According to r2SCAN, rhombohedral AuHf2Zn16 [No. 160] has a nearest neighbours (Zn–Zn) of 2.45 Å, a nearest neighbours (Au–Zn) of 2.66 Å, a nearest neighbours (Hf–Zn) of 2.94 Å and a nearest neighbours (Hf–Au) of 3.00 Å. At the r2SCAN+rVV10 level, tetragonal As3Ba2O2Sr4 [No. 139] shows a nearest neighbours (Sr–O) of 2.50 Å, a nearest neighbours (Ba–O) of 2.51 Å and a nearest neighbours (Sr–As) of 3.20 Å. According to r2SCAN, Sr2AgZn7 [P-4m2] has a nearest neighbours (Zn–Zn) of 2.55 Å, a nearest neighbours (Ag–Zn) of 2.62 Å and a nearest neighbours (Sr–Zn) of 3.35 Å. At the r2SCAN level, monoclinic Co3Ni4Pt2 [No. 12] shows a nearest neighbours (Co–Co) of 2.45 Å, a nearest neighbours (Ni–Ni) of 2.49 Å, a nearest neighbours (Co–Ni) of 2.51 Å and a nearest neighbours (Co–Pt) of 2.53 Å. According to r2SCAN+rVV10, triclinic CN2Tl2 [No. 2] has a nearest neighbours (C–N) of 1.23 Å and a nearest neighbours (Tl–N) of 2.51 Å. According to r2SCAN, LaGa3Ge [Cmcm] has a nearest neighbours (Ga–Ge) of 2.52 Å, a nearest neighbours (Ga–Ga) of 2.59 Å and a nearest neighbours (La–Ge) of 3.17 Å. According to r2SCAN+U, RaCe2VO5 [Immm] has a nearest neighbours (V–O) of 2.00 Å, a nearest neighbours (Ce–O) of 2.38 Å and a nearest neighbours (Ra–O) of 3.01 Å. At the r2SCAN level, tetragonal AgMg4Sc5 [No. 123] shows a nearest neighbours (Sc–Ag) of 2.98 Å and a nearest neighbours (Sc–Mg) of 3.09 Å. At the r2SCAN level, rhombohedral CuRh [No. 166] shows a nearest neighbours (Rh–Cu) of 2.61 Å. At the r2SCAN level, Ti5As3 [P63/mcm] shows a nearest neighbours (Ti–As) of 2.55 Å and a nearest neighbours (Ti–Ti) of 2.58 Å. At the r2SCAN level, orthorhombic B2NpRhRu2 [No. 65] shows a nearest neighbours (Ru–B) of 2.17 Å, a nearest neighbours (Rh–B) of 2.20 Å and a nearest neighbours (Np–Np) of 2.96 Å. At the r2SCAN level, Ni3Sn-type AlLa3 shows a nearest neighbours (La–La) of 3.28 Å and a nearest neighbours (La–Al) of 3.31 Å. At the r2SCAN level, BaPdPbSn2 [I4mm] shows a nearest neighbours (Pd–Sn) of 2.70 Å, a nearest neighbours (Pd–Pb) of 2.75 Å and a nearest neighbours (Ba–Pb) of 3.65 Å. According to r2SCAN, monoclinic AlCaNi3Zn [No. 10] has a nearest neighbours (Ni–Ni) of 2.42 Å, a nearest neighbours (Ni–Al) of 2.44 Å, a nearest neighbours (Ni–Zn) of 2.53 Å and a nearest neighbours (Ca–Ni) of 2.92 Å. At the r2SCAN level, pentlandite-type Co8PdS8 shows a nearest neighbours (Co–S) of 2.13 Å and a nearest neighbours (Pd–S) of 2.48 Å. According to r2SCAN+rVV10, orthorhombic O7SeTe2 [No. 31] has a nearest neighbours (Se–O) of 1.63 Å and a nearest neighbours (Te–O) of 1.90 Å. At the r2SCAN+rVV10 level, triclinic C11H13N5 [No. 2] shows a nearest neighbours (C–H) of 1.08 Å, a nearest neighbours (C–N) of 1.17 Å and a nearest neighbours (C–C) of 1.21 Å. According to r2SCAN+U, orthorhombic CuFeO5P [No. 62] has a nearest neighbours (P–O) of 1.52 Å, a nearest neighbours (Fe–O) of 1.91 Å and a nearest neighbours (Cu–O) of 1.96 Å. According to r2SCAN+U, CsYbCoO3 [Cmcm] has a nearest neighbours (Co–O) of 1.93 Å, a nearest neighbours (Yb–O) of 2.26 Å and a nearest neighbours (Cs–O) of 3.15 Å. At the r2SCAN level, Fe5Ni6Ga [Immm] shows a nearest neighbours (Fe–Ni) of 2.45 Å, a nearest neighbours (Ni–Ga) of 2.47 Å and a nearest neighbours (Fe–Fe) of 2.51 Å. According to r2SCAN, tetragonal Ge4IrPt3Y2 [No. 115] has a nearest neighbours (Pt–Ge) of 2.42 Å, a nearest neighbours (Ir–Ge) of 2.51 Å and a nearest neighbours (Y–Ge) of 3.12 Å. At the r2SCAN level, hexagonal ordered Ta0.5Nb1.5S3 [No. 182] shows a nearest neighbours (Nb–S) of 2.48 Å and a nearest neighbours (Ta–S) of 2.48 Å. According to r2SCAN, orthorhombic Si5Y6 [No. 72] has a nearest neighbours (Y–Si) of 2.74 Å. According to r2SCAN, cubic MnRu2Sn [No. 225] has a nearest neighbours (Ru–Mn) of 2.69 Å and a nearest neighbours (Ru–Sn) of 2.69 Å. At the r2SCAN+rVV10 level, monoclinic Po5Tl2 [No. 12] shows a nearest neighbours (Po–Po) of 3.13 Å and a nearest neighbours (Tl–Po) of 3.45 Å. According to r2SCAN, tetragonal NpSi2 [No. 141] has a nearest neighbours (Si–Si) of 2.33 Å and a nearest neighbours (Np–Si) of 3.07 Å. According to r2SCAN+rVV10, monoclinic Se4Sn5 [No. 14] has a nearest neighbours (Sn–Se) of 2.65 Å. At the r2SCAN level, rhombohedral Nb3O6Ti [No. 148] shows a nearest neighbours (Ti–O) of 1.87 Å and a nearest neighbours (Nb–O) of 2.05 Å. According to r2SCAN+rVV10, rhombohedral CdCl8Cs3Tl3 [No. 166] has a nearest neighbours (Cd–Cl) of 2.67 Å, a nearest neighbours (Tl–Cl) of 3.18 Å and a nearest neighbours (Cs–Cl) of 3.37 Å. According to r2SCAN+rVV10, monoclinic HfMnSe4 [No. 10] has a nearest neighbours (Mn–Se) of 2.52 Å and a nearest neighbours (Hf–Se) of 2.65 Å. At the r2SCAN level, orthorhombic BaBiLiS3 [No. 62] shows a nearest neighbours (Li–S) of 2.43 Å, a nearest neighbours (Bi–S) of 2.78 Å and a nearest neighbours (Ba–S) of 3.18 Å. At the r2SCAN level, tetragonal HfMg5Pd4 [No. 123] shows a nearest neighbours (Mg–Pd) of 2.72 Å and a nearest neighbours (Hf–Hf) of 3.09 Å.